First-principles data

Formula, Symmetry, Case, Functional, Remark, Result
brannerite-type magnesium metavanadate, C2/m, "Dy_Mg, optimal growth conditions for forming the defect", r2SCAN with HSE06 band edges, further charges may be stable, defect formation energy at the valence band maximum (q = +1) -1.92 eV; defect formation energy at the valence band maximum (q = 0) 1.20 eV
SrVO5SeF, Pbca, "H_i, optimal growth conditions for forming the defect", r2SCAN with HSE06 band edges, further charges may be stable, defect formation energy at the valence band maximum (q = +1) -1.98 eV; defect formation energy at the valence band maximum (q = 0) 0.46 eV; defect formation energy at the valence band maximum (q = -1) 5.40 eV
Hf3O3N2, Cmcm, "v_N, optimal growth conditions for forming the defect", r2SCAN with HSE06 band edges, further charges may be stable, defect formation energy at the valence band maximum (q = -3) 16.21 eV
In₂Se₆Zn₃, "R3, no. 146", "Dy on the In site, 3a site at x = 0, y = 0, z = 0.16, growth conditions giving the lowest defect formation energy", r2SCAN+rVV10 with HSE06 band edges, -, defect formation energy at the valence band maximum (q = 0) 1.17 eV
Mo2InBi3O12, C2/c, "N_O, Wyckoff site 8f, x = 0.09, y = 0.48, z = 0.09, optimal growth conditions for forming this defect", r2SCAN with HSE06 band edges, -, defect formation energy at the valence band maximum (q = +2) 0.64 eV; defect formation energy at the valence band maximum (q = 0) 3.56 eV; defect formation energy at the valence band maximum (q = -1) 4.68 eV
BaCl2·H2O, Pnma, "v_Cl, growth environment most conducive to this defect, lattice site 4c (0.4, 0.25, 0.38)", r2SCAN with HSE06 band edges, -, defect formation energy at the valence band maximum (q = +1) -2.12 eV; defect formation energy at the valence band maximum (q = 0) 3.07 eV; defect formation energy at the valence band maximum (q = -1) 9.01 eV
Al14Mg3O24, Cm, "Li_Mg, 2a (0, 0, 0), allowed μi giving the lowest defect ΔHf", r2SCAN with HSE06 band edges, further charges may be stable, defect formation energy at the valence band maximum (q = -1) 2.93 eV
lanthanum orthoantimonate, P21/c, "Sb_i, optimal growth conditions for forming the defect", r2SCAN with HSE06 band edges, further charges may be stable, defect formation energy at the valence band maximum (q = +5) -8.81 eV; defect formation energy at the valence band maximum (q = +4) -6.59 eV; defect formation energy at the valence band maximum (q = +3) -5.23 eV; defect formation energy at the valence band maximum (q = +2) -1.60 eV; defect formation energy at the valence band maximum (q = +1) 2.06 eV
lanthanum oxysulfate, C2/c, "N_O, Wyckoff site 8f, x = 0.09, y = 0.37, z = 0.79, optimal growth conditions for forming this defect", r2SCAN with HSE06 band edges, -, defect formation energy at the valence band maximum (q = +3) -0.18 eV; defect formation energy at the valence band maximum (q = +2) 0.93 eV; defect formation energy at the valence band maximum (q = 0) 3.45 eV; defect formation energy at the valence band maximum (q = -1) 5.33 eV
monoclinic ZrO2, P21/c, "Si on Zr's site, in the growth that favours it most", r2SCAN with HSE06 band edges, further charges may be stable, defect formation energy at the valence band maximum (q = +3) 0.03 eV; defect formation energy at the valence band maximum (q = +2) 0.66 eV; defect formation energy at the valence band maximum (q = 0) 2.83 eV; defect formation energy at the valence band maximum (q = -1) 7.39 eV; defect formation energy at the valence band maximum (q = -2) 12.27 eV
SrSi7P10, P1, "Li_Sr, optimal growth conditions for forming the defect", r2SCAN with HSE06 band edges, -, defect formation energy at the valence band maximum (q = +1) 1.10 eV; defect formation energy at the valence band maximum (q = 0) 1.33 eV; defect formation energy at the valence band maximum (q = -1) 1.81 eV
CsAgO, I4/mmm, "Ba on Cs's site, in the growth that favours it most", r2SCAN+rVV10 with HSE06 band edges, further charges may be stable, defect formation energy at the valence band maximum (q = 0) 2.10 eV
AlGaP2, P-4m2, "Si_Ga, optimal growth conditions for forming the defect", r2SCAN with HSE06 band edges, -, defect formation energy at the valence band maximum (q = +1) -1.09 eV; defect formation energy at the valence band maximum (q = 0) 1.14 eV; defect formation energy at the valence band maximum (q = -1) 3.72 eV
LaB3O6, C2/c, "F on O's site, site 8f at 0.2 0.42 0.5, in the growth that favours it most", r2SCAN with HSE06 band edges, -, defect formation energy at the valence band maximum (q = +1) -3.01 eV; defect formation energy at the valence band maximum (q = 0) 2.47 eV; defect formation energy at the valence band maximum (q = -1) 7.01 eV
ilmenite-type magnesium metagermanate, R-3, "v_Mg, optimal growth conditions for forming the defect", r2SCAN with HSE06 band edges, further charges may be stable, defect formation energy at the valence band maximum (q = +2) 2.00 eV; defect formation energy at the valence band maximum (q = +1) 3.29 eV; defect formation energy at the valence band maximum (q = 0) 4.73 eV; defect formation energy at the valence band maximum (q = -1) 5.64 eV; defect formation energy at the valence band maximum (q = -2) 7.94 eV
stibnite antimony sulfide, -, "Sb_i, optimal growth conditions for forming the defect", r2SCAN+rVV10 with HSE06 band edges, -, defect formation energy at the valence band maximum (q = +3) -1.14 eV; defect formation energy at the valence band maximum (q = +2) -0.05 eV; defect formation energy at the valence band maximum (q = +1) 0.67 eV; defect formation energy at the valence band maximum (q = 0) 2.16 eV; defect formation energy at the valence band maximum (q = -1) 3.28 eV
In2Mg2Se5, P-3m1, "In_Mg, optimal growth conditions for forming the defect", r2SCAN+rVV10 with HSE06 band edges, -, defect formation energy at the valence band maximum (q = +1) -1.29 eV; defect formation energy at the valence band maximum (q = 0) 0.15 eV
pyrochlore scandium disilicate, Fd-3m, "P_Si, optimal growth conditions for forming the defect", r2SCAN with HSE06 band edges, further charges may be stable, defect formation energy at the valence band maximum (q = +1) -1.96 eV
gallium vanadate, C2/m, "H_i, optimal growth conditions for forming the defect", r2SCAN with HSE06 band edges, -, defect formation energy at the valence band maximum (q = +1) -2.14 eV; defect formation energy at the valence band maximum (q = 0) 0.52 eV; defect formation energy at the valence band maximum (q = -1) 4.88 eV
Nb2Ba4TeO12, R3m, "H_i, optimal growth conditions for forming the defect", r2SCAN with HSE06 band edges, -, defect formation energy at the valence band maximum (q = +1) -2.06 eV; defect formation energy at the valence band maximum (q = 0) 1.27 eV; defect formation energy at the valence band maximum (q = -1) 3.49 eV
NbBi3O7, P-1, "v_O, 2i, frac. coords. 0.28 0.04 0.43, growth conditions minimizing the defect's E_form", r2SCAN with HSE06 band edges, "further charges may be stable; By its imaginary polar vibration the perfect crystal would distort at 0 K, and these numbers are for the undistorted form", defect formation energy at the valence band maximum (q = +2) -3.35 eV; defect formation energy at the valence band maximum (q = +1) -0.43 eV; defect formation energy at the valence band maximum (q = 0) 2.05 eV
germanium monoxide, Pca21, "N_O, optimal growth conditions for forming the defect", r2SCAN+rVV10 with HSE06 band edges, further charges may be stable, defect formation energy at the valence band maximum (q = 0) 1.64 eV; defect formation energy at the valence band maximum (q = -1) 2.25 eV
BaZnO2, P3121, "Zn vacancy, in the growth that favours it most", r2SCAN with HSE06 band edges, further charges may be stable, defect formation energy at the valence band maximum (q = +2) 1.51 eV; defect formation energy at the valence band maximum (q = +1) 1.86 eV; defect formation energy at the valence band maximum (q = -1) 4.06 eV; defect formation energy at the valence band maximum (q = -2) 5.47 eV
InRbCs2P2, Ibam, "Rb_In, optimal growth conditions for forming the defect", r2SCAN+rVV10 with HSE06 band edges, further charges may be stable, defect formation energy at the valence band maximum (q = +2) 2.03 eV; defect formation energy at the valence band maximum (q = +1) 2.10 eV; defect formation energy at the valence band maximum (q = 0) 2.56 eV; defect formation energy at the valence band maximum (q = -1) 2.94 eV; defect formation energy at the valence band maximum (q = -2) 3.92 eV